Computed values

Al5Ga3P6Sb2 in Cm by PET-OMAD-S (machine-learned potential) => unit cell volume (32 atoms) 710.3 Å³, volume per atom 22.20 Å³
reidite (ZrSiO4) in I41/a by rev-vdW-DF2 => unit cell volume (Z = 4) 239.2 Å³
NaScZr2O6 in P4/mmm by MACE-MPA-0 (machine-learned potential) => unit cell volume (10 atoms) 138.3 Å³
BaInBrCl2 in P21/m by r²SCAN+rVV10 => unit cell volume 333.6 Å³, number of atoms in the cell 10
Y3SbBi2 in P-3m1 by HSE03+SOC => unit cell volume (Z = 1) 183.9 Å³, volume per atom 30.66 Å³
Au2ZnSiS2Te2 in C2 by DFT-PBEsol => unit cell volume (Z = 2) 384.1 Å³, volume per atom 24.00 Å³
W3ZrGeSi4 in Cm by MACE-MPA-0 (machine-learned potential) => unit cell volume (18 atoms) 269.7 Å³
Na2CaSb2 in P42/mnm by r²SCAN+rVV10 => unit cell volume 588.8 Å³, number of formula units Z 4
LiAlTe2 in R3m by DFT-PBEsol => unit cell volume (hexagonal axes, Z = 3) 348.7 Å³
HfPtTe4 in P2/m by PBE+D3(BJ) => unit cell volume 161.9 Å³, number of formula units Z 1
wurtzite HgTe in P63mc by DFT-r2SCAN => unit cell volume 142.4 Å³, number of atoms in the cell 4, volume per atom 35.61 Å³
Nb2GaC in R3m by PET-OMAD-S (machine-learned potential) => unit cell volume (hexagonal axes, 12 atoms) 169.8 Å³
MgHg2STe2 in Cm by DFT-HSE06 => unit cell volume (12 atoms) 374.6 Å³
Zr2C in P-3m1 by DFT-HSE06 => unit cell volume 51.90 Å³, number of formula units Z 1, volume per atom 17.30 Å³
Y2Cu5Ga5 in Pmmm by DFT-r2SCAN => unit cell volume 192.0 Å³, number of atoms in the cell 12
ZnCd2S2Se in Imm2 by PET-MAD-S 1.6 (machine-learned potential) => unit cell volume 292.6 Å³, number of formula units Z 2